Computed values

[r2SCAN with HSE06 band edges] Sn2MgO3 (space group Pnma, orthorhombic), F(O) defect, 4c site at fractional coordinates (0.04, 0.25, 0.27), growth optimized for forming this defect (remark: further charges may be stable): defect formation enthalpy with the Fermi energy at midgap = 0.87 eV
[r2SCAN+rVV10] C20H32Cl2MnN4O12 (space group P-1): n-type DOS effective mass = 2.3 m₀, effective density of states in the conduction band at 300 K = 8.7e+19 per cm³, E(next same-spin CB) − E(lowest CB) = 0.34 eV, E_CBM(opposite spin) − E_CBM = 0.00 eV, mdh* = 14 m₀, valence-band effective DOS at 300 K = 1.3e+21 per cm³
[r2SCAN+rVV10 with HSE06 band edges] PtSe2/MoSTe vdW heterojunction: electron barrier from MoSTe into PtSe2 = -0.665 eV
[HSE06] pyrochlore Mn2Hg2SF6: optical dielectric constant = 3.32, refractive index n = 1.82, refractive index anisotropy (Δn) = 0.000, sub-bandgap reflectance = 0.085, αel = 17.4 Å³ per formula unit
[PET-MAD-S 1.6 (machine-learned potential)] InAl3P2Bi2 (space group Cmm2): lowest Γ-point phonon frequency excluding acoustic modes (imaginary reported as negative) = 45.95 cm⁻¹, κl,avg (300 K) = 10.57 W/m·K, average κL at 300 K (isotopically pure) = 10.57 W/m·K
[PBEsol+DMFT] GaNb2Ta (space group P4/mmm, tetragonal): calculated Eg = 0.00 eV
[r2SCAN] Cu2Ni2Co (space group P-3m1, trigonal): imaginary dielectric function ε2 (interband only) at 0.5 eV = 61, imaginary dielectric function ε2 (interband only) at 0.75 eV = 37, imaginary dielectric function ε2 (interband only) at 1 eV = 34, imaginary dielectric function ε2 (interband only) at 1.25 eV = 26, imaginary dielectric function ε2 (interband only) at 1.5 eV = 23, imaginary dielectric function ε2 (interband only) at 2 eV = 17
[r2SCAN+rVV10] In4Cd4Pd4IrLi3 (space group Fm-3m, cubic): bulk modulus = 109 GPa
[r2SCAN+U] Gd0.625Ca0.375TiO3 (space group Pnma), random alloy: formation energy = -3.51 eV/atom
[PBEsol on HSE06 bands + spin-orbit coupling] InSiTe3 (space group P-31m), electrons: multivalley density of states effective mass (300 K) = 1.0 m₀, effective density of states (300 K) = 2.6 ×10¹⁹ per cm³, calculated Seebeck coefficient S at 300 K and 1 × 10¹⁸ cm⁻³ = -470 μV K⁻¹, modeled (S²σ)_max at 300 K = 18 μW/(cm K²), optical dielectric constant = 11.8, low-frequency dielectric constant ε(0) = 19.0
[r2SCAN] Cu2AgSbSe4 (space group I-42m, tetragonal): intraband plasma frequency = 0.43 eV, vF,rms = 2.08 ×10⁵ m/s, bulk resistivity × electron mean free path = 580 ×10⁻¹⁶ Ω m², minimum plasma frequency = 0.41 eV, maximum plasma frequency = 0.45 eV, product of resistivity and electron mean free path along the most favourable axis = 555 ×10⁻¹⁶ Ω m²
[HSE06+D3(BJ)] ordered Hf0.8Zr0.2S1.8Te0.2 (space group P3m1, trigonal): bulk modulus = 44 GPa
[HSE06] SnRh2Ba (space group R-3m, rhombohedral): electronic density of states near the Fermi level (within about 0.2 eV) = 0.396 states/eV per atom, average vF = 6.051 10⁵ m/s
[r2SCAN] SnMoNb14 (space group P4/mmm, tetragonal): energy width ΔE of the hyperbolic window = 0.00 eV, interband ε2 averaged over 800–2500 nm = 56
[r2SCAN+D3(BJ)-ATM] LaAuZnP2 (space group P3m1), on the lattice of LaAuZnAs2: electronic density of states near the Fermi level (within about 0.2 eV) = 0.042 states/eV per atom
[r2SCAN+rVV10] CsAuAmSe3 (space group Cmcm): mean Bader charge on cesium atoms = 0.80 e, mean Bader charge on gold atoms = -0.12 e, mean Bader charge on americium atoms = 1.64 e, mean Bader charge on selenium atoms = -0.77 e